DFT results

Mg₂Ir₃Ge (P6₃/mmc) / a learned potential, at 300 K with vibrations, on a structure that the potential relaxed and DFT didn't / MLIP atomic volume at 300 K with phonon contributions: 15.98 A^3/atom
Nb₃Co₂B₆ (C2/m) / a learned potential, at 300 K with vibrations, on a structure that the potential relaxed and DFT didn't / MLIP atomic volume at 300 K with phonon contributions: 9.53 A^3/atom
Hg3Tl4 (I-43d) / a learned potential, at 300 K with vibrations, on a structure that the potential relaxed and DFT didn't / MLIP atomic volume at 300 K with phonon contributions: 27.76 A^3/atom
Li2RhBi (F-43m) / a learned potential, at 300 K with vibrations, on a structure that the potential relaxed and DFT didn't / MLIP atomic volume at 300 K with phonon contributions: 16.25 A^3/atom
La₂MgRu (Fm3̄m) / a learned potential, at 300 K with vibrations, on a structure that the potential relaxed and DFT didn't / MLIP atomic volume at 300 K with phonon contributions: 25.61 A^3/atom